Simulation summary

formula & space group & case & theory & remark & result \\
\hline
NiCrV4O12 & P1 & - & HSE06 & - & theoretical minimum direct band gap 1.54 eV \\
Ag2HgGeS4 & Pna21 & - & r2SCAN & - & net magnetization 0.00 Bohr magnetons per atom \\
ScCoIr2B2 & Cccm, #66 & (010) plane strained biaxially by +2%, remaining dimensions unchanged & PBEsol & without LO-TO splitting & highest Γ-point phonon frequency 759 cm-1 \\
Ag2SiTe3 & Imm2, #44 & - & r2SCAN+rVV10 & - & rigidity modulus 13 GPa; elastic modulus 36 GPa \\
Nb3Rh on β-Ga2O3(001) & - & - & r2SCAN & - & interfacial energy per unit area (γ_int) -0.35 J m-2 \\
MnS5F & P1, #1 & 2D sheet, 2-layer slab & HSE06 & - & theoretical band gap 0.00 eV \\
La3CoO7 & Cmcm, #63 & - & r2SCAN+U & - & 5d-projected local density of states at the Fermi level per eV per lanthanum atom 0.012; 4f-projected local density of states at the Fermi level per eV per lanthanum atom 0.015; 3d-projected local density of states at the Fermi level per eV per cobalt atom 0.20; 2p-projected local density of states at the Fermi level per eV per oxygen atom 0.26 \\
C11H10ClN3O & P-1, #2 & - & r2SCAN+rVV10 & - & 2p-projected electron count per C site in the occupied bands 2.8; centroid of the occupied C 2p PDOS (E_VBM = 0) -4.71 eV; 1s-projected electron count per H site in the occupied bands 0.7; centroid of the occupied H 1s PDOS (E_VBM = 0) -4.98 eV; 2p-projected electron count per O site in the occupied bands 4.6; centroid of the occupied O 2p PDOS (E_VBM = 0) -2.91 eV \\
Cd3Se2S & Cc & interstitial Mg & a hydrogen-like model (on r2SCAN+rVV10's band mass) & a hydrogen-like estimate & ionization energy of the deepest defect level, measured from the nearer band edge 0.07 eV \\
SrAu2In5 & Immm, #71 & - & r2SCAN & - & electric field gradient V_zz at Sr 5.45 ×10²¹ V/m²; η of the EFG at Sr 0.05; Sr NQCC (absolute value) 40.2 MHz; highest nuclear quadrupole resonance frequency of strontium 6.70 MHz \\
Sr4RhSn & C2/c & - & r2SCAN & - & average Bader volume of Sr 26.7 Å³; average Bader volume of Rh 42.2 Å³; average Bader volume of Sn 67.9 Å³ \\
Ag2NiNpO6 & R-3, #148 & - & r2SCAN+U & - & DOS at the Fermi level (SOC included) 0.43 per eV per atom \\
CaSc3Ru2 & P4/mmm, #123 & - & r2SCAN & - & electric field gradient V_zz at Ca -1.94 ×10²¹ V/m²; η of the EFG at Ca 0.00; Ca NQCC (absolute value) 1.92 MHz; highest nuclear quadrupole resonance frequency of calcium 0.411 MHz; electric field gradient V_zz at Ru 3.15 ×10²¹ V/m²; η of the EFG at Ru 0.00 \\
Ge7C & Cm, #8 & - & SevenNet-0 (machine-learned potential) & doubtful: it relaxed to a cell whose proportions differ from the given one's by over 8% & Debye temperature Θ_D from the average sound velocity 226.2 K \\
PdPt3Si2 & Pmc2_1, #26 & - & r2SCAN & - & theoretical band gap including spin-orbit coupling 0.00 eV \\
La2Pt4SnSi3 & P-4m2, #115 & - & r2SCAN & - & shortest Pt–Si distance 2.42 angstrom; shortest Pt–Sn distance 2.61 angstrom; shortest La–Pt distance 3.30 angstrom \\
ScHfCu2Ge2 & P3m1 & - & r2SCAN & - & unscreened Drude plasma energy 3.05 eV; smallest principal value of unscreened ħω_p 2.49 eV; lowest-energy plasmon 16.51 eV; solar-weighted absorptance of an optically thick sample 49 %; luminous transmittance of a 10 nm thick film 22 %; spectral extent of optical hyperbolicity 0.00 eV \\
MgGaAl & P-6m2 & - & r2SCAN & - & electric field gradient V_zz at Mg -0.33 ×10²¹ V/m²; η of the EFG at Mg 0.00; Mg NQCC (absolute value) 1.61 MHz; highest nuclear quadrupole resonance frequency of magnesium 0.483 MHz; electric field gradient V_zz at Ga 7.32 ×10²¹ V/m²; η of the EFG at Ga 0.00 \\
C3H5N7O7 & Pc, #7 & - & r2SCAN+rVV10 & - & energy above the convex hull 700 meV atom⁻¹; crystal binding energy relative to isolated atoms 4.14 eV per atom; ρ_calc 1.98 g/cc \\
Li3Y7Ge2S8(010) surface & P1, #1 & - & r2SCAN & - & surface energy σ 0.69 J m-2 \\
tetragonal MoSi2(110) on a rhombohedral Bi2Te2Se(0001) substrate & - & - & r2SCAN+rVV10 & - & shortest nearest-neighbour distance across the interface 2.76 angstrom; interface dipole potential step ΔV -0.156 eV \\
TiCo2B4 & Immm, #71 & - & r2SCAN & - & rigidity modulus 204 GPa; elastic modulus 495 GPa; Poisson's ratio (μ) 0.21; ρ_calc 6.18 g/cc; bulk modulus 285 GPa; universal anisotropic index 0.13 \\
Li3Ti2V3O10 & P1, #1 & - & r2SCAN+U & - & bulk elastic modulus 95 GPa \\
Sr2SeTe & R3m & - & PBEsol & - & frequency of the lowest Γ-point optical mode (negative values denote imaginary frequencies) 87.14 cm-1 \\
Ti5Al & Cmmm, #65 & - & r2SCAN & - & average partial charge on titanium by Bader partitioning 0.33 e; average partial charge on aluminum by Bader partitioning -1.44 e \\
VCo2B4 & Immm, #71 & - & r2SCAN+rVV10 & - & net magnetization 0.00 Bohr magnetons per atom \\
Zr2Pd9Ge & P4/mmm & - & r2SCAN & - & unscreened Drude plasma energy 2.17 eV; smallest principal value of unscreened ħω_p 1.32 eV; lowest-energy plasmon 9.35 eV; solar-weighted absorptance of an optically thick sample 41 %; luminous transmittance of a 10 nm thick film 11 %; spectral extent of optical hyperbolicity 0.00 eV \\
BaHfBi2 & R-3m, #166 & - & r2SCAN+rVV10 & - & average partial charge on barium by Bader partitioning 1.22 e; average partial charge on hafnium by Bader partitioning 1.55 e; average partial charge on bismuth by Bader partitioning -1.38 e \\
RbLaMnS3 & Cmcm, #63 & - & r2SCAN+rVV10 & - & m_e* along c 1.2 m0; conduction-band effective mass along a 3.3 m0; electron effective mass along [010] 22 m0 \\
BiVSbO6 & C2/c, #15 & - & r2SCAN+U & - & conduction-band effective mass 2.30 m0 \\
MgTaNi2 & Fm-3m, #225 & - & BEEF-vdW & - & ΔE_f -0.16 eV per atom \\
cubic Ca2Nb2O7(110) on a rhombohedral BiAlO3(11-20) substrate & - & - & r2SCAN+rVV10 & - & shortest nearest-neighbour distance across the interface 1.95 angstrom \\